DFT results

When orthorhombic Au₄Mg₄Y₃ [Immm] is calculated with r²SCAN, the resistivity times mean free path along worst axis is 21.4 ×10⁻¹⁶ Ω m².

We ran r2SCAN+rVV10 on monoclinic Bi₃S₄ [C2/m] and found that its resistivity times mean free path along worst axis is 115 ×10⁻¹⁶ Ω m².

We ran r²SCAN on orthorhombic Zn₂Ag₃Ca [Cmcm] and found that its resistivity times mean free path along worst axis is 24.5 ×10⁻¹⁶ Ω m².

When tetragonal Pd₂YbAs₂ [I4/mmm] is calculated with r²SCAN, the resistivity times mean free path along worst axis is 16.9 ×10⁻¹⁶ Ω m².

We ran r²SCAN on monoclinic FeNi₂Se₄ [C2/m] and found that its resistivity times mean free path along worst axis is 35.4 ×10⁻¹⁶ Ω m² and its spin polarisation of current is -48 %.

We ran r²SCAN on hexagonal RuHfGe [P6̄2m] and found that its resistivity times mean free path along worst axis is 58.0 ×10⁻¹⁶ Ω m².

We ran r²SCAN on tetragonal InZn₂AuSr [I4mm] and found that its resistivity times mean free path along worst axis is 16.9 ×10⁻¹⁶ Ω m².

When tetragonal RhMoTa₄ [P4/mmm] is calculated with r²SCAN, the resistivity times mean free path along worst axis is 22.2 ×10⁻¹⁶ Ω m².

When hexagonal Ni₃Y₇ [P6₃mc] is calculated with r²SCAN, the resistivity times mean free path along worst axis is 40.0 ×10⁻¹⁶ Ω m² and the spin polarisation of current is 8 %.

We ran r2SCAN+rVV10 on monoclinic PdTa₂Se₇ [C2/m] and found that its resistivity times mean free path along worst axis is 570 ×10⁻¹⁶ Ω m².

We ran r²SCAN on V9Ir [C2/m] and found that its resistivity times mean free path along worst axis is 8.35 ×10⁻¹⁶ Ω m².

When tetragonal IrMnSrGe₂ [I4̄m2] is calculated with r²SCAN, the resistivity times mean free path along worst axis is 90.3 ×10⁻¹⁶ Ω m².

When tetragonal Ga₁₂AuCa₂ [P4/mmm] is calculated with r²SCAN, the resistivity times mean free path along worst axis is 109 ×10⁻¹⁶ Ω m².

When NiPdCu2 [P4/mmm] is calculated with r²SCAN, the resistivity times mean free path along worst axis is 13.3 ×10⁻¹⁶ Ω m².

When monoclinic GaBa₂SbN [P2₁/m] is calculated with r2SCAN+rVV10, the resistivity times mean free path along worst axis is 179 ×10⁻¹⁶ Ω m².

When tetragonal GaPd₄Ba₂Ge₃ [P4̄m2] is calculated with r²SCAN, the resistivity times mean free path along worst axis is 27.5 ×10⁻¹⁶ Ω m².